Simulation summary

Calculations on electron carriers in tetragonal Cd2SnSiAs4 (space group I-4, tetragonal) with r2SCAN + SOC (remark: The undoped crystal's own electrons and holes change the coefficient by 10 μV/K or more up to 10¹⁸ per cm³ at 900 K, and the second set's often at heavier doping and lower temperature too. Those values hang on the gap, and on giving electrons and holes the same relaxation time. r2SCAN usually makes a gap too narrow. HSE06 gives these bands a gap of 0.89 eV) yield an absolute Seebeck coefficient S(T = 600 K) at doping level N = 1e+18 cm⁻³ of -219 μV K⁻¹ and an absolute Seebeck coefficient S(T = 600 K) at doping level N = 1e+19 cm⁻³ of -85 μV K⁻¹. With DFT-r2SCAN, we obtain for Sr2YPt4Sn3 (space group P-4m2) a mean Bader charge on strontium atoms of 1.43 e, a mean Bader charge on yttrium atoms of 1.65 e, a mean Bader charge on platinum atoms of -1.39 e and a mean Bader charge on tin atoms of 0.35 e. Calculations on La3YSc4O12 (space group Pm) with DFT-r2SCAN yield a scandium 3d occupation number per atom of 1.2, an occupied Sc 3d band center relative to the valence band maximum of -2.11 eV, an oxygen 2p occupation number per atom of 4.9 and an occupied O 2p band center relative to the valence band maximum of -1.53 eV. With r2SCAN with HSE06 band edges, we obtain for an Er_Zr center in triclinic ordered Hf0.875Zr0.125O2 (space group P1, triclinic) (growth conditions most conducive to defect formation) a defect formation energy at the valence band maximum (q = +1) of 1.27 eV, a defect formation energy at the valence band maximum (q = 0) of 1.63 eV and a defect formation energy at the valence band maximum (q = -1) of 2.43 eV. With r2SCAN+rVV10, we obtain for monoclinic C4H4CdN6S4 (space group C2/c, monoclinic) an energy above the convex hull of 215 meV atom⁻¹, a crystal binding energy relative to isolated atoms of 4.35 eV/atom and a density of 2.44 g/cm3. With OFR2, we obtain for trigonal Lu5YO9 (space group P31m, trigonal) (keeping the La5YO9 lattice) a theoretical min. direct gap of 3.171 eV. Calculations on tetragonal NaY4GaS4 (space group I4/m, tetragonal) with DFT-PBEsol yield a bulk elastic modulus of 71 GPa. Calculations on rhombohedral Rh2Cu3 (space group R-3m, rhombohedral) (biaxially strained by +0.5% in the (0001) plane) with HSE03 yield a theoretical bandgap of 0.00 eV. With DFT-r2SCAN, we obtain for the (101) surface of HfMnSi (space group Pnma) a γ_surf of 2.37 J m-2. Calculations on orthorhombic Ba2CoO4 (space group Pnma, orthorhombic) with r2SCAN+U yield a highest lattice vibrational frequency of 727 cm^-1. With DFT-r2SCAN, we obtain for Sr5NbN4F2 (space group Amm2) an avg. Bader vol. (Sr) of 19.2 Å3, an avg. Bader vol. (Nb) of 12.6 Å3, an avg. Bader vol. (N) of 20.0 Å3 and an avg. Bader vol. (F) of 15.4 Å3. With DFT-r2SCAN, we obtain for Cu2TiTe3 (space group C2/m) a DOS(EF) of 0.034 per eV per atom. With r2SCAN+rVV10, we obtain for orthorhombic MnNbTe5 (space group Cmcm, orthorhombic) a ΔHf of -0.41 eV/atom. Calculations on hole carriers in trigonal Ge3N4 (space group P31c, trigonal) with r2SCAN + SOC yield a max. power factor/τ (T = 300 K) of 16 ×10¹⁰ W/(m K² s), a max. power factor/τ (T = 600 K) of 21 ×10¹⁰ W/(m K² s) and a max. power factor/τ (T = 900 K) of 22 ×10¹⁰ W/(m K² s). With DFT-r2SCAN, we obtain for monoclinic CuV2Se4 (space group Pm, monoclinic) a Cu 3d projected DOS at the Fermi level (states/eV per Cu atom) of 0.26, a V 3d projected DOS at the Fermi level (states/eV per V atom) of 0.96 and a Se 4p projected DOS at the Fermi level (states/eV per Se atom) of 0.22. Calculations on tetragonal Sr2AlWO6 (space group I4/mmm, tetragonal) with r2SCAN+U yield a net magnetic moment μ of 0.00 μB per atom.